crystal, symmetry, theory, result
Ti3NiIr2InAl2, "Amm2, No. 38", r2SCAN, In 5s orbital occupancy per atom 1.1; occupied In 5s band center relative to the Fermi level -6.61 eV; In 5p orbital occupancy per atom 2.5; occupied In 5p band center relative to the Fermi level -3.44 eV; Al 3p orbital occupancy per atom 2.4; occupied Al 3p band center relative to the Fermi level -3.47 eV
NiSe2, "P-3m1, No. 164", r²SCAN+rVV10, Ni 3d orbital occupancy per atom 8.6; occupied Ni 3d band center relative to the Fermi level -2.88 eV; Se 4p orbital occupancy per atom 4.3; occupied Se 4p band center relative to the Fermi level -3.83 eV